Calculated properties

With DFT (r2SCAN), we obtain for TaV$_2$Mo$_2$ (R$\bar{3}$m) (remark: metallic, and in good metals electrons carry most of the heat) a K/G of 2.94, a longitudinal sound velocity of 5.59 km/s, a transverse elastic wave velocity v$_t$ of 2.70 km/s, a Debye sound velocity v$_D$ of 3.04 km/s, a T$_{Debye}$ of 365 K and a minimum lattice contribution to the thermal conductivity of 1.0 W m⁻¹ K⁻¹.
With DFT (r2SCAN), we obtain for YNiBN (P4/nmm) (remark: metallic, and in good metals electrons carry most of the heat) a K/G of 1.71, a longitudinal sound velocity of 7.38 km/s, a transverse elastic wave velocity v$_t$ of 4.23 km/s, a Debye sound velocity v$_D$ of 4.70 km/s, a T$_{Debye}$ of 623 K and a minimum lattice contribution to the thermal conductivity of 1.7 W m⁻¹ K⁻¹.